Simulation summary

compound & symmetry & case & functional & result & expt. \\
\hline
delafossite InCuO₂ & R3̄m & - & HSE & computed band-gap energy 1.70 eV & - \\
rhombohedral CsGdS₂ & R3̄m & - & r²SCAN+rVV10 & maximum atomic magnetic moment μ_max 6.97 μ_B; μ0M 0.00 T; energy advantage of parallel spin alignment over the best alternative arrangement -2 meV per magnetic atom & - \\
hexagonal Tm₆MnBi₂ & P6̄2m & - & r²SCAN & atomic volume 27.3 Å³/atom & - \\
orthorhombic CaEuZr₂O₆ & Pmc2₁ & - & r²SCAN & atomic volume 13.3 Å³/atom & - \\
Hf2TaNbC4 & P4/mmm & - & MACE-MPA-0 (machine-learned potential) & atomic volume 11.9 Å³/atom & - \\
tetragonal Cd₂TeSe & P4̄m2 & - & r²SCAN with spin-orbit coupling & E_inv (r2SCAN, negative for inverted bands) 0.83 eV & - \\
cubic PtAlSi & F4̄3m & - & GGA-PBEsol & mass density 8.55 g cm⁻³; N(EF) 0.33 per eV per atom & - \\
tetragonal NiMo₂O₆ & P4₂/mnm & - & r²SCAN+U & maximum atomic magnetic moment μ_max 1.67 μ_B; μ0M 0.00 T; energy advantage of parallel spin alignment over the best alternative arrangement 15.2 meV per magnetic atom & - \\
monoclinic IrAlSi & C2/m & - & r²SCAN & mass density 9.35 g cm⁻³; cohesive energy (E_coh) 5.83 eV/atom; N(EF) 0.18 per eV per atom & - \\
AgSn3 & I4/mmm & - & GGA-PBE & lowest q = 0 optical phonon frequency ν_opt (minus sign if imaginary) 34.55 cm⁻¹ & - \\
osbornite (TiN) & - & +3.6% [001] uniaxial strain & GGA-PBEsol & mass density 5.398 g cm⁻³; mean nearest-neighbor separation 2.091 Å; shortest Ti–neighbor distance in the first coordination shell 2.091 Å; d_max from Ti to its first coordination shell 2.178 Å; average Poisson strain -0.544 % & unstrained TiN (face-centred cubic, Fm-3m): density 5.43 g/cm³ \\
orthorhombic TlAlBr₄ & Pnna & - & r²SCAN+rVV10 & fraction of thallium s states at the valence band edge 21 % & - \\
trigonal LiInTe₂ & P3m1 & +2.25% biaxial strain in (0001), no Poisson relaxation & PW91 & lowest q = 0 optical phonon frequency ν_opt (minus sign if imaginary) 31.83 cm⁻¹ & - \\
tetragonal ReO₂F & P4/mmm & - & r²SCAN+rVV10 & minimum ħω_p over polarizations 1.66 eV; α_sol (flat surface) 34 %; plasmonic FOM (−Re ε/Im ε) at 633 nm 9.12; reflectance at 633 nm 66 %; visible light transmittance of a film 10 nm thick 86 %; reflectance difference between polarizations at 633 nm 91 points & - \\
tetragonal SrCdGeO₄ & I4̄ & - & HSE & computed smallest direct gap 4.10 eV; mass density 5.12 g cm⁻³; decomposition energy ΔEd (compound minus competing phases) 108 meV/atom & - \\
rock-salt NaBr & Fm-3m & at 4 GPa & GGA-PBEsol & bulk modulus K 40 GPa & NaBr (Fm-3m) at ambient pressure: bulk modulus 19.9 GPa (298 K) \\
hexagonal Y₃Ag₃Hg₂ & P6̄2m & - & DFT-LDA & mass density 9.30 g cm⁻³; N(EF) 0.80 per eV per atom & - \\
rhombohedral NaSnP & R3m & - & r²SCAN+rVV10, harmonic & lowest zone-center optical phonon frequency from r2SCAN (imaginary modes shown as negative) 103 cm⁻¹; highest optical phonon frequency at the Gamma point calculated with r2SCAN without LO/TO splitting 314 cm⁻¹; ω_min at cell-doubling q-points (r2SCAN, negative if imaginary) 17 cm⁻¹; largest imaginary phonon frequency (r2SCAN, given as negative, 0 if none) 0 cm⁻¹; ω_max (r2SCAN) 326 cm⁻¹; phonon DOS centroid (r2SCAN) 163 cm⁻¹ & - \\
tetragonal YSc₂GaN₄ & I4̄m2 & - & GGA-PBEsol & hole effective mass (harmonic mean over directions) 0.292 m0 & - \\
rock-salt SrTe & Fm-3m & +1.2% biaxial strain in the (111) plane & GGA-PBEsol & bulk modulus K 34 GPa & unstrained SrTe (Fm-3m): bulk modulus 40 GPa \\
cubic TiSb₁₂O₂₀ & I23 & - & r²SCAN & hole effective mass in the heaviest direction 1.68 m0; splitting between the top two valence bands at the VBM 0.00 eV; smallest splitting between the lowest and next conduction bands near the conduction band minimum 0.00 eV; minimum energy spacing between the highest and second-highest valence bands near the band edge 0.00 eV; abs(Ec↑ − Ec↓) 0.00 eV; energy separation between the VBM and the opposite-spin valence band edge 0.00 eV & - \\
cubic GdS & Fm3̄m & - & r²SCAN & atomic volume 21.8 Å³/atom & - \\
nickeline (NiAs) & P6₃/mmc & - & rSCAN & DOS within ~0.2 eV of EF 0.480 states/eV per atom; average Fermi velocity 6.367 10⁵ m/s & - \\
WS₂ with 10^19.3 tantalum dopant atoms per cubic centimetre, synthesized at 900 °C with the anion share set to 0 & - & - & HSE06 defect energies with mass action & log10 of the hole concentration in cm⁻³ 18.05; solid solubility as log10(atoms/cm³) 20.61; chemical potential excess over saturation -0.811 eV & - \\